First-principles data

Li2BaSnS4 (I-42m) by r²SCAN+rVV10 with independent particles and HSE06's gap -> constringence 17.9, polarization anisotropy of the absorption onset 0.06 eV, independent-particle electronic dielectric constant 4.72, theoretical maximum solar cell efficiency for a film 500 nm thick 0.0 %, linear absorption coefficient at a wavelength of 589 nm 0.00 per μm